DFT results

According to r²SCAN, trigonal RuIrF6 [P312, #149] (at 600 K) has a frequency ω at which the normalized cumulative κL reaches 50% of 62 cm^-1 and a frequency ω at which the normalized cumulative κL reaches 90% of 120 cm^-1.

At the r2SCAN+rVV10 level, monoclinic Ba3AsN [C2/m, #12] shows a density of states effective mass for electrons of 0.60 m0, an effective conduction band density of states (300 K) of 1.2e+19 cm⁻³, a splitting between the lowest and second-lowest conduction bands of 0.02 eV, an effective mass of holes of 0.40 m0, a hole density-of-states effective mass of 0.40 m0 and an effective density of states for holes at T = 300 K of 6.3e+18 cm⁻³.

According to r²SCAN, hexagonal Mg5Ir2 [P6_3/mmc, #194] has a partial DOS of Ir 5d states at EF per eV and Ir atom of 0.42.

According to r2SCAN+rVV10, the Cu3Au (111)/zirconia (210) (polar orthorhombic hafnia structure) interface has an interface spacing of 1.98 angstrom.

According to r2SCAN shifted to the HSE06 gap, tetragonal Na5TlF8 [I-4, #82] has a n∞ of 1.48, a high-frequency dielectric constant ε∞ of 2.19, an index of refraction at 589 nm of 1.49, an optical anisotropy Δn in the long-wavelength limit of 0.003, a birefringence at 589 nm of 0.003 and an Abbe number Vd of 48.

At the r²SCAN level, orthorhombic ZrTi2N(021) [Cmmm, #65] shows a surface energy per unit area of 2.26 J m-2.

At the r2SCAN+rVV10 level, strontium sulfide (100) grown on magnesium silicon arsenide (101) shows an ideal work of separation of 0.727 J m-2, a minimum interfacial distance of 2.39 angstrom and an interface dipole of -1.48 eV.

At the r2SCANh level, Sr2Bi2O5 [P21/m] shows a calculated energy band gap of 3.29 eV.